Crystal	Symmetry	Case	Functional	Remark	Result
Mn1 O8 Pd2 Zn2	C2/m	at T = 600 K	r²SCAN	-	median free path ℓ of the phonons that carry heat 38 nm; median speed of heat-carrying phonons 3.6 km/s; median lifetime of the phonons responsible for heat conduction 8.6 ps
LaMg3Pd2	P6/mmm	-	r²SCAN	-	N_5d(EF) of La in states/(eV·La atom) 1.37; N_4f(EF) of La in states/(eV·La atom) 0.088; N_4d(EF) of Pd in states/(eV·Pd atom) 0.14
B2 Ge1 Rh9 Y3	P-3m1	-	r²SCAN	-	Ge 4p electron count per atom (filled states) 2.7; EF-referenced center of mass of the occupied Ge 4p partial DOS -4.02 eV; B 2p electron count per atom (filled states) 2.4; EF-referenced center of mass of the occupied B 2p partial DOS -4.56 eV
WNCl3	P-1	-	r²SCAN + spin-orbit coupling	-	r2SCAN Eg w/ SOC 2.01 eV
Cl6 K1 Na2 Y1	R3	-	r²SCAN+rVV10 shifted to the HSE06 gap	-	long-wavelength limit of the optical refractive index n∞ 1.62; high-frequency relative permittivity 2.63; n(589 nm) 1.64; long-wavelength refractive-index anisotropy 0.001; birefringence Δn at 589 nm 0.001; Abbe's number 45
Ca2 La1 S4 Sr1	P2/m	-	r²SCAN	-	elastic tensor component C11 114 GPa; elastic tensor component C12 34.3 GPa; elastic tensor component C13 41.3 GPa; elastic tensor component C22 114 GPa; elastic tensor component C23 44.6 GPa; elastic tensor component C33 104 GPa
Al1 Li4 Mg1 Pt2	P-4m2	-	r²SCAN	-	formation energy -0.64 eV/atom
Fe5 Ni2 Pt1	I4/mmm	-	r²SCAN	-	net spin moment 2.06 μ_B/atom
Mn2 Se6 Ta1	C2/m	-	r²SCAN + spin-orbit coupling	-	orbital magnetic moment of tantalum with spins along the b axis -0.029 Bohr magnetons
ordered AlSb0.5As0.5	Pmn2_1	-	r²SCAN+rVV10	-	shear modulus 38 GPa; Young's modulus (Y) 95 GPa
Ga1 Hf1 Mg1 Zn1	Pmmm	same cell size and shape as MgTiZnGa	PET-OMat-S (machine-learned potential)	-	lowest optical-branch frequency at the BZ center (negative for an imaginary mode) 131.4 cm⁻¹
La2CoRhSi6	Amm2	-	HISS	-	calculated band gap 0.00 eV
Cu2In2S3Te	C2	+1.2% shear strain between [100] and [010]	PET-MAD-S 1.6+D3(BJ) (machine-learned potential)	-	strain-induced change in total energy 0.387 meV/atom; shear stress 0.435 GPa
Br5 Na2 Tl1	Cmcm	-	r²SCAN+rVV10	-	EFG Vzz (Na) 0.61 ×10²¹ V/m²; electric field gradient asymmetry η at the sodium nucleus 0.73; magnitude of the Na quadrupole coupling constant 1.54 MHz; position of the highest-frequency peak in the sodium NQR spectrum 0.832 MHz; EFG Vzz (Tl) 27.2 ×10²¹ V/m²; electric field gradient asymmetry η at the thallium nucleus 0.10
C1 Si7	R3	-	r²SCAN	-	ρ 2.730 g cm⁻³; mean nearest-neighbor separation 2.092 angstrom; a-axis length 8.827 angstrom; cell parameter along the c axis 5.643 angstrom; ⟨dNN⟩ (C site, 4-fold coordination) 1.980 angstrom
Ga5 O12 Y3	Ia-3d	Zr substituting for Y (Zr_Y), under the most favorable growth conditions for the defect	r²SCAN with HSE06 band edges	further charges may be stable	E_f(q = +1, EF = E_VBM) -3.08 eV; E_f(q = 0, EF = E_VBM) 1.40 eV
Zn (0001)–TiSi2 (001) (C49 type) interface	-	-	r²SCAN+rVV10	-	ideal work of separation (W_sep) 1.55 J/m2; work of adhesion Wad (at most 2γ_metal) 1.15 J/m2; contact angle 0 deg; interface distance d_int 1.98 angstrom
Ga3 Ni1 Rh4	Pmmm	-	r²SCAN	-	EFG Vzz (Ni) -6.61 ×10²¹ V/m²; electric field gradient asymmetry η at the nickel nucleus 0.12; magnitude of the Ni quadrupole coupling constant 25.9 MHz; position of the highest-frequency peak in the nickel NQR spectrum 13.0 MHz
RhAu4Zn5	P4/mmm	-	r²SCAN	-	mean Rh Bader volume 16.6 Å³; mean Au Bader volume 19.8 Å³; mean Zn Bader volume 11.1 Å³
ordered RuGa0.5Al0.5	P4/mmm	-	r²SCAN	-	EFG Vzz (Ru) -0.09 ×10²¹ V/m²; electric field gradient asymmetry η at the ruthenium nucleus 0.00; magnitude of the Ru quadrupole coupling constant 0.996 MHz; position of the highest-frequency peak in the ruthenium NQR spectrum 0.299 MHz; EFG Vzz (Ga) -0.45 ×10²¹ V/m²; electric field gradient asymmetry η at the gallium nucleus 0.00
B2 Mg1 O5 Sr1	P2_1/c	-	r²SCAN	-	εs 7.9
C12H22CdCl2N4S2	P-1	-	r²SCAN+rVV10 shifted to the HSE06 gap	-	threshold energy for direct absorption of 1 per micrometer 5.17 eV; calculated optical absorption onset relative to Eg 0.17 eV; threshold energy for direct absorption of 10 per micrometer 5.40 eV; direct absorption coefficient at 589 nm 0.00 per μm; ideal PCE at 0.5 μm absorber thickness (direct transitions only) 0.0 %
MnNiCuAl	F-43m	-	r²SCAN	-	interband imaginary permittivity ε″ at 0.5 eV 20; interband imaginary permittivity ε″ at 0.75 eV 12; interband imaginary permittivity ε″ at 1 eV 15; interband imaginary permittivity ε″ at 1.25 eV 15; interband imaginary permittivity ε″ at 1.5 eV 7.5; interband imaginary permittivity ε″ at 2 eV 9.9
amorphous 60SiO2·40MgO	-	-	r²SCAN with HSE06's shift	a learned potential made the glass	calculated E_Tauc 6.086 eV; n at 633 nm 1.565
Ge1 Pt3	C2/m	-	r²SCAN	-	DOS(EF) (with SOC) 0.13 per eV per atom
Ba2 Cr1 S6 Ta1	Fm-3m	-	r²SCAN	-	formation energy -1.61 eV/atom
Ni3 Se4 Tl2	Fmmm	+1.2% [010]/[100] shear strain	BEEF-vdW	doubtful: the gap is so narrow that the bands may be crossed or inverted	calculated band gap 0.13 eV
C4H6N2O	C2/c	-	r²SCAN+rVV10	-	EFG Vzz (O) 15.7 ×10²¹ V/m²; electric field gradient asymmetry η at the oxygen nucleus 0.86; magnitude of the O quadrupole coupling constant 9.70 MHz; position of the highest-frequency peak in the oxygen NQR spectrum 2.62 MHz
Ga4 Ir3 Ni1	I4/mmm	-	r²SCAN	-	ħω_p (intraband, unscreened) 5.72 eV; smallest eigenvalue of the unscreened plasma frequency tensor 4.82 eV; lowest-energy plasmon 20.41 eV; plasmonic quality factor −ε1/ε2 at 633 nm 0.06; opaque-surface solar absorptance α_sol 41 %; visible light transmittance of a 10 nm film 28 %
Ga3 Nb4 Ta1	I4/mcm	-	r²SCAN	-	absorptive part ε2 of the interband dielectric function averaged from 800 to 2500 nm 38
YAgBi2S5	Cmc21	-	r²SCAN+rVV10 and r²SCAN	-	largest longitudinal piezoelectric stress constant 1.72 C/m2; absolute value of the hydrostatic piezoelectric modulus dh 11.2 pC/N; maximum longitudinal piezoelectric voltage coefficient g33* 231 mV m/N; max. thickness-mode k² 13.9 %; k²_max (thickness-shear mode) 73.8 %
Ba1 La1	P-6m2	-	PET-OMat-S (machine-learned potential)	-	formation energy 0.20 eV/atom